Task: estimate the r²SCAN+rVV10 result for monoclinic Nb2O5 (100) grown on hexagonal MoN (11-20) (remark: this method missed its lab check).
Answer: film ε∞,zz (z along the surface normal) 5.81

Task: estimate the r²SCAN+rVV10 result for cubic LaAlO3 (110) (distorted by relaxation) grown on cubic Rh (110) (remark: this method missed its lab check).
Answer: film ε∞,zz (z along the surface normal) 4.47

Q: What does r²SCAN+rVV10 give for tetragonal HfO2 (100) (distorted by relaxation) grown on tetragonal IrO2 (100) (remark: this method missed its lab check)?
A: The film ε∞,zz (z along the surface normal) is 4.86.